Computed values

When largely disordered Ba3Pt/a-ZrO2 is calculated with r2SCAN with HSE06 band edges (remark: a learned potential made the glass; doubtful), the φBp is 4.395 eV.
When NiCaGeSi2 (space group #107) is calculated with HSE06, the near-Fermi-level density of states (DOS, window half-width ≈ 0.2 eV) is 0.238 states/eV per atom.
When silver zinc tungsten oxide (AgZn2WO6) (space group #1) is calculated with r²SCAN, the average frequency weighted by the Ag partial VDOS is 146 1/cm, the average frequency weighted by the Zn partial VDOS is 174 1/cm, the average frequency weighted by the W partial VDOS is 180 1/cm and the average frequency weighted by the O partial VDOS is 440 1/cm.
When Y3Au2 (space group P4/mbm) is calculated with r²SCAN, the E_f is -0.76 eV atom⁻¹.